First-principles data

| compound | symmetry | theory | remark | highest zone-center phonon [cm-1] |
|---|---|---|---|---|
| Zr2MoPd | P4/mmm | PBEsol | without LO-TO splitting | 235 |